{"compound": "YAg3Sc2S6", "space_group": "C2/m", "method": "r2SCAN shifted to the HSE06 gap", "n(0)": 2.54, "optical permittivity ε_opt": 6.47, "index of refraction n for 589 nm light": 2.73, "birefringence Δn at long wavelengths": 0.138, "birefringence value (Δn) at λ = 589 nm": 0.166, "V-number": 9.6}
{"compound": "KAlP2S6", "space_group": "Fdd2", "method": "r2SCAN+rVV10", "V/N [Å³/atom]": 26}
{"compound": "Rb2Li2HfTe4", "space_group": "C222", "method": "r2SCAN+rVV10 shifted to the HSE06 gap", "na(589 nm)": 2.43, "refractive index along the b axis at 589 nm": 2.46, "c-axis refractive index at 589 nm": 2.40}
{"compound": "SrPd9Pt3", "space_group": "C2/m", "method": "r2SCAN", "density of states at the Fermi level with spin-orbit coupling [per eV per atom]": 1.08}
{"compound": "PtSnS", "space_group": "Pca21", "system": "Pt 4f7/2 core level", "method": "HSE06", "EB referred to the valence-band maximum (VBM) [eV]": 70.73}
{"compound": "BiMgVO5", "space_group": "P21/c", "system": "H_i center, defect formation energy minimized over growth conditions", "method": "r2SCAN with HSE06 band edges", "formation energy at the VBM for charge state +1 [eV]": -1.75, "formation energy at the VBM for charge state 0 [eV]": 1.45, "formation energy at the VBM for charge state -1 [eV]": 5.33}
{"compound": "C4H12F4O2Se2Sn2", "space_group": "P-1", "method": "rVV10", "remark": "without LO-TO splitting", "maximum zone-center phonon frequency (no LO-TO splitting) [1/cm]": 3081}
{"compound": "amorphous Ti57La31Al12 oxide", "method": "r2SCAN+rVV10", "remark": "a learned potential made the glass", "harmonic lattice specific heat CV at 100 K [J/g·K]": 0.204, "harmonic lattice specific heat CV at 150 K [J/g·K]": 0.313, "harmonic lattice specific heat CV at 200 K [J/g·K]": 0.397, "harmonic lattice specific heat CV at 250 K [J/g·K]": 0.461, "harmonic lattice specific heat CV at 300 K [J/g·K]": 0.508, "harmonic lattice specific heat CV at 400 K [J/g·K]": 0.568}
{"compound": "W2Mn3Si", "space_group": "P63/mmc", "method": "r2SCAN+DMFT at 600 K with a fixed double counting", "relative DMFT spectral weight of the magnetic ions at the poorer gap edge (taken as 0 for no gap or a gap set by a wide band) [%]": 0.00}
{"compound": "K3TbGe3O8(OH)2", "space_group": "Pnma", "method": "r2SCAN", "EFG tensor eigenvalue Vzz for H [×10²¹ V/m²]": 2.66, "η of the EFG at H": 0.10, "absolute value of eQV_zz/h at the hydrogen nucleus [MHz]": 0.184, "max. NQR freq. (H) [MHz]": 0.142}
{"compound": "CdIrZn2", "space_group": "I-4m2", "method": "WC", "N(E) within ~0.2 eV of EF [states/eV per atom]": 0.344, "Fermi velocity averaged over the Fermi surface [10⁵ m/s]": 6.481}
{"compound": "amorphous Ge0.7Si0.3O2 on GaN", "method": "dielectric-dependent PBE0", "remark": "a learned potential made the glass", "calculated dielectric film band gap (Eg) [eV]": 7.45}
{"compound": "MnP-type FeP", "space_group": "Pnma", "method": "r2SCAN", "unscreened plasma frequency [eV]": 1.19, "rms electron group velocity at EF [×10⁵ m/s]": 2.40, "ρ0λ product [×10⁻¹⁶ Ω m²]": 94.9, "lowest plasma frequency ωp [eV]": 1.04, "largest principal plasma frequency [eV]": 1.39, "ρλ product along the best axis [×10⁻¹⁶ Ω m²]": 77.7}
{"compound": "Ca4MgS5", "space_group": "Immm", "system": "holes", "method": "r2SCAN + SOC", "thermoelectric power (TEP) at 900 K with doping of 1e+18 per cubic centimetre [μV/K]": 707, "thermoelectric power (TEP) at 900 K with doping of 1e+19 per cubic centimetre [μV/K]": 509, "thermoelectric power (TEP) at 900 K with doping of 1e+20 per cubic centimetre [μV/K]": 315, "thermoelectric power (TEP) at 900 K with doping of 1e+21 per cubic centimetre [μV/K]": 139}
{"compound": "ordered Ba0.5Sr0.5", "space_group": "P63/mmc", "system": "neutral V_Ba center, 36-atom supercell, Ba-rich conditions", "method": "r2SCAN", "formation energy E_f [eV]": 1.1}
{"compound": "Tl2Te3 (dithallium tritelluride)", "space_group": "C2/c", "method": "HSE06 + SOC", "undoped Seebeck coefficient along the best-conducting direction at 600 K [μV/K]": -483, "undoped Seebeck coefficient along the best-conducting direction at 900 K [μV/K]": -367, "thermopower S at 600 K (undoped, direction of second-highest electrical conductivity) [μV/K]": -340, "thermopower S at 900 K (undoped, direction of second-highest electrical conductivity) [μV/K]": -30, "600 K undoped thermopower along the axis of third-highest σ [μV/K]": 156, "900 K undoped thermopower along the axis of third-highest σ [μV/K]": -256}